DFT results

ZnMgO2 (Pna2_1), holes by HSE06 + spin-orbit coupling → Seebeck coefficient α for a doping density of 1e+18/cm³ at 600 K 803 μV/K, Seebeck coefficient α for a doping density of 1e+19/cm³ at 600 K 605 μV/K, Seebeck coefficient α for a doping density of 1e+20/cm³ at 600 K 408 μV/K, Seebeck coefficient α for a doping density of 1e+21/cm³ at 600 K 221 μV/K